Computed values

When a neutral Fe-on-Al antisite in MnFeAl2 (Fm-3m) (32-atom cell) is calculated with PBEsol+DMFT, the largest lasting moment of a d shell in the paramagnet is 2.426 μB and the largest instantaneous moment of a d shell is 2.819 μB.
We ran r2SCAN on Th2Pt4BeSi3 (P-4m2, no. 115) and found that its resistivity times mean free path along worst axis is 32.3 ×10⁻¹⁶ Ω m².